crystal & symmetry & theory & remark & M$_{tot}$ per f.u. [μ_B] \\
\hline
CsVSe$_{2}$ & C2/c, no. 15 & r2SCAN+rVV10 & - & 2.0 \\
Ti$_{2}$SiN$_{4}$ & Cmmm, no. 65 & r2SCAN & - & 0.00 \\
KBaHgBi & F$\bar{4}$3m, no. 216 & PBE & - & 0.00 \\
Ca$_{2}$CrPt$_{4}$Ge$_{3}$ & P$\bar{4}$m2, no. 115 & r2SCAN & - & 0.00 \\
Pd6NiBi & P4/mmm & PBEsol & another spin order may be lower & 1.26 \\
TlTi2(PO4)3 & R-3c & HSE06 & - & 0.00 \\
CsSrFe2Br8 & P-1 & r2SCAN+U+rVV10 & - & 0.00 \\
Cs$_{2}$BaF$_{4}$ & Cmce, no. 64 & r2SCAN+rVV10 & - & 0.00 \\
Na$_{3}$Cu$_{2}$SbO$_{6}$ & C2/m, no. 12 & r2SCAN & - & 0.00 \\
AlCo$_{3}$ & R$\bar{3}$m, no. 166 & r2SCAN & another spin order may be lower & 4.30 \\
La$_{7}$YAg$_{8}$O$_{16}$ & R$\bar{3}$m, no. 166 & B3LYP & - & 0.00 \\
Mn$_{2}$AlB$_{2}$ MAB phase & Cmmm, no. 65 & WC & other calculations of this phase find no net moment & 0.61 \\
UBi3Rb3Te8 & R-3m, no. 166 & r2SCAN+rVV10 & - & 0.00 \\
LiAgGe$_{2}$Te$_{3}$ & R3m, no. 160 & r2SCAN+rVV10 & - & 0.00 \\
K2SrP4O12 & I-4 & PBE0 & - & 0.00 \\
Al2Si3C3N2 & R3m & r2SCAN & - & 0.00 \\
Sc2AsSe & P63/mmc & r2SCAN & - & 0.00 \\
CuMgZnTe$_{3}$ & P$\bar{1}$, no. 2 & r2SCAN+rVV10 & - & 0.00 \\
SrAu$_{8}$Zn$_{4}$ & I4/mmm, no. 139 & r2SCAN & - & 0.00 \\
FePdAs$_{3}$Se & P2$_{1}$, no. 4 & PBEsol & - & 0.00 \\
GdPd$_{3}$ & Pm$\bar{3}$m, no. 221 & revPBE & in its own antiferromagnetic order & 0.00 \\
LuY$_{2}$Ni$_{2}$ & Pnnm, no. 58 & PBE & - & 0.00 \\
Fe4CoSn2 & R-3m & PBEsol+SOC & another spin order may be lower & 10.59 \\
RuCo$_{4}$Ni$_{2}$ & I4mm, no. 107 & BEEF-vdW & another spin order may be lower & 7.14 \\
ZrFeAs & Pnma, no. 62 & r2SCAN & - & 0.00 \\
Na2MgRuH6 & Fm-3m & r2SCAN & - & 0.00 \\
delafossite AgLuO2 & R-3m & r2SCAN+rVV10 & - & 0.00 \\
Y3H4Cl2 & P-3m1 & r2SCAN+rVV10 & - & 0.00 \\
AgSnF$_{6}$ & P$\bar{1}$, no. 2 & HSEsol & - & 0.00 \\
DyTa$_{3}$S$_{6}$ & P6$_{3}$22, no. 182 & r2SCAN & 4f moments left out & 0.00 \\
Co2MnGe & Fm-3m & r2SCAN+D4 & - & 5.02 \\
BeC$_{2}$N$_{3}$ & C2/m, no. 12 & r2SCAN+rVV10 & - & 0.00 \\